compound & symmetry & case & theory & result \\
\hline
B$_8$O & Cm & at 300 K & r2SCAN & lattice thermal conductivity κ$_L$ 110 W/m-K; isotopically pure lattice thermal conductivity 120 W/m-K; lattice thermal conductivity at a grain size of 100 nm 29 W/m-K; lattice contribution to the thermal diffusivity 48 mm²/s; isochoric volumetric heat capacity 2.35 MJ/(m³ K); heat-capacity-weighted anharmonic phonon linewidth as a percentage of frequency 0.15 \\
AgLaO$_3$ & Pbcm & at 300 K & r2SCAN & κ$_{ph}$ ∥ a 6.6 W/m-K; κ$_L$ along b 5.9 W/m-K; lattice thermal conductivity κ$_l$ in the c direction 9.9 W/m-K \\
indium(III) arsenate & Pnma & at 300 K & r2SCAN & lattice thermal conductivity κ$_L$ 4.9 W/m-K; isotopically pure lattice thermal conductivity 4.9 W/m-K; lattice thermal conductivity at a grain size of 100 nm 3.2 W/m-K; lattice contribution to the thermal diffusivity 2.2 mm²/s; isochoric volumetric heat capacity 2.26 MJ/(m³ K); heat-capacity-weighted anharmonic phonon linewidth as a percentage of frequency 2.3 \\
Sr$_6$SeS$_5$ & C2/m & at 600 K & r²SCAN+rVV10 & κ$_{ph}$ ∥ a 4.1 W/m-K; κ$_L$ along b 3.8 W/m-K; lattice thermal conductivity κ$_l$ in the c direction 4.2 W/m-K \\
AlCdAgTe$_3$ & Cm & at 300 K & r²SCAN+rVV10 & lattice thermal conductivity κ$_L$ 1.7 W/m-K; isotopically pure lattice thermal conductivity 1.8 W/m-K; lattice thermal conductivity at a grain size of 100 nm 1.1 W/m-K; lattice contribution to the thermal diffusivity 1.4 mm²/s; isochoric volumetric heat capacity 1.25 MJ/(m³ K); heat-capacity-weighted anharmonic phonon linewidth as a percentage of frequency 3.3 \\
Mn$_2$SrBaO$_5$ & P4/mmm & at 300 K & r²SCAN+U & lattice thermal conductivity κ$_L$ 8.6 W/m-K; isotopically pure lattice thermal conductivity 8.6 W/m-K; lattice thermal conductivity at a grain size of 100 nm 5.4 W/m-K; lattice contribution to the thermal diffusivity 3.3 mm²/s; isochoric volumetric heat capacity 2.59 MJ/(m³ K); heat-capacity-weighted anharmonic phonon linewidth as a percentage of frequency 1.8 \\
SrHgO2 & R-3m & at 300 K & r2SCAN & lattice thermal conductivity κ$_L$ 12 W/m-K; isotopically pure lattice thermal conductivity 12 W/m-K; lattice thermal conductivity at a grain size of 100 nm 6.4 W/m-K; lattice contribution to the thermal diffusivity 6.7 mm²/s; isochoric volumetric heat capacity 1.76 MJ/(m³ K); heat-capacity-weighted anharmonic phonon linewidth as a percentage of frequency 2.3 \\
ordered Sr$_{1.5}$Ca$_{0.5}$CuO$_3$ & Cm & at 300 K & r2SCAN & κ$_{ph}$ ∥ a 5.6 W/m-K; κ$_L$ along b 6.7 W/m-K; lattice thermal conductivity κ$_l$ in the c direction 4.6 W/m-K \\